First-principles data

We ran HSE06 + SOC on free holes in Ag2HgSiTe2Se2 in C2 and found that its Seebeck coefficient at 900 K (doping 1e+18 per cm³) is 591 μV/K, its Seebeck coefficient at 900 K (doping 1e+19 per cm³) is 479 μV/K, its Seebeck coefficient at 900 K (doping 1e+20 per cm³) is 294 μV/K and its Seebeck coefficient at 900 K (doping 1e+21 per cm³) is 137 μV/K.
When free holes in SiOF2 in Pnna is calculated with r2SCAN + SOC (remark: The holes are so heavy that they may hop rather than move in bands, which the calculation assumes), the Seebeck coefficient at 900 K (doping 1e+18 per cm³) is 876 μV/K, the Seebeck coefficient at 900 K (doping 1e+19 per cm³) is 678 μV/K, the Seebeck coefficient at 900 K (doping 1e+20 per cm³) is 480 μV/K and the Seebeck coefficient at 900 K (doping 1e+21 per cm³) is 281 μV/K.
When n-type carriers in Ti3Pd4Sb4 in I-42m is calculated with r2SCAN + SOC (remark: The undoped crystal's own electrons and holes change the coefficient by 10 μV/K or more up to 10¹⁸ per cm³ at 600 K and up to 10²⁰ at 900 K, and the second set's often at heavier doping and lower temperature too. Those values, of which some even have their sign reversed, hang on the gap, and on giving electrons and holes the same relaxation time), the Seebeck coefficient at 900 K (doping 1e+18 per cm³) is 64 μV/K, the Seebeck coefficient at 900 K (doping 1e+19 per cm³) is -188 μV/K, the Seebeck coefficient at 900 K (doping 1e+20 per cm³) is -386 μV/K and the Seebeck coefficient at 900 K (doping 1e+21 per cm³) is -208 μV/K.
When free holes in thortveitite-type indium germanate in C2/m is calculated with r2SCAN + SOC, the Seebeck coefficient at 900 K (doping 1e+18 per cm³) is 871 μV/K, the Seebeck coefficient at 900 K (doping 1e+19 per cm³) is 673 μV/K, the Seebeck coefficient at 900 K (doping 1e+20 per cm³) is 475 μV/K and the Seebeck coefficient at 900 K (doping 1e+21 per cm³) is 280 μV/K.
When n-type carriers in SrCdBi2 in I4/mmm is calculated with r2SCAN + SOC (remark: The undoped crystal's own electrons and holes change the coefficient by 10 μV/K or more up to 10²⁰ per cm³ at 300 K, up to 10²⁰ at 600 K and up to 10²¹ at 900 K, and the second set's often at heavier doping and lower temperature too. Those values hang on the overlap, and on giving electrons and holes the same relaxation time. r2SCAN can close a real gap. HSE06 gives these bands no gap), the Seebeck coefficient at 900 K (doping 1e+18 per cm³) is -75 μV/K, the Seebeck coefficient at 900 K (doping 1e+19 per cm³) is -76 μV/K, the Seebeck coefficient at 900 K (doping 1e+20 per cm³) is -76 μV/K and the Seebeck coefficient at 900 K (doping 1e+21 per cm³) is -44 μV/K.
When n-type carriers in calcium nitride chloride in R-3m is calculated with HSE06 + SOC, the Seebeck coefficient at 900 K (doping 1e+18 per cm³) is -674 μV/K, the Seebeck coefficient at 900 K (doping 1e+19 per cm³) is -476 μV/K, the Seebeck coefficient at 900 K (doping 1e+20 per cm³) is -281 μV/K and the Seebeck coefficient at 900 K (doping 1e+21 per cm³) is -112 μV/K.
When free holes in CaGaN in P4/nmm is calculated with r2SCAN + SOC (remark: The undoped crystal's own electrons and holes change the coefficient by 10 μV/K or more up to 10²¹ per cm³ at 300 K, up to 10²¹ at 600 K and up to 10²¹ at 900 K, and the second set's often at heavier doping and lower temperature too. Those values, of which some even have their sign reversed, hang on the overlap, and on giving electrons and holes the same relaxation time. r2SCAN can close a real gap. HSE06 gives these bands no gap), the Seebeck coefficient at 900 K (doping 1e+18 per cm³) is -17 μV/K, the Seebeck coefficient at 900 K (doping 1e+19 per cm³) is -17 μV/K, the Seebeck coefficient at 900 K (doping 1e+20 per cm³) is -17 μV/K and the Seebeck coefficient at 900 K (doping 1e+21 per cm³) is -18 μV/K.
We ran r2SCAN + SOC on free holes in BaZr4(PO4)6 in R-3 (remark: The holes are so heavy that they may hop rather than move in bands, which the calculation assumes) and found that its Seebeck coefficient at 900 K (doping 1e+18 per cm³) is 863 μV/K, its Seebeck coefficient at 900 K (doping 1e+19 per cm³) is 664 μV/K, its Seebeck coefficient at 900 K (doping 1e+20 per cm³) is 466 μV/K and its Seebeck coefficient at 900 K (doping 1e+21 per cm³) is 268 μV/K.
When electrons in CaTa2O6 in Pm-3 is calculated with r2SCAN + SOC, the Seebeck coefficient at 900 K (doping 1e+18 per cm³) is -684 μV/K, the Seebeck coefficient at 900 K (doping 1e+19 per cm³) is -486 μV/K, the Seebeck coefficient at 900 K (doping 1e+20 per cm³) is -293 μV/K and the Seebeck coefficient at 900 K (doping 1e+21 per cm³) is -131 μV/K.
We ran HSE06 + SOC on free holes in black zinc diphosphide and found that its Seebeck coefficient at 900 K (doping 1e+18 per cm³) is 644 μV/K, its Seebeck coefficient at 900 K (doping 1e+19 per cm³) is 446 μV/K, its Seebeck coefficient at 900 K (doping 1e+20 per cm³) is 253 μV/K and its Seebeck coefficient at 900 K (doping 1e+21 per cm³) is 92 μV/K.